Formula, Space group, Case, Method, Mean phonon thermal conductivity at 300 K from Boltzmann transport with the HSE06 hybrid functional [W m-1 K-1], HSE06 Boltzmann-transport lattice thermal conductivity κ_l along the poorest-conducting direction at 300 K [W m-1 K-1], κ_L anisotropy (max/min) at 300 K from the HSE06 phonon BTE, Mean relative phonon linewidth at 300 K (HSE06) [%], "Proportion of lattice thermal conductivity due to interband phonon tunnelling at 300 K (Boltzmann transport, HSE06) [%]"
Bi4Ti3O12, I-43d, temperature: 300, Boltzmann equation in the hybrid HSE06, 1.56, 1.56, 1.00, 3.2, 30.70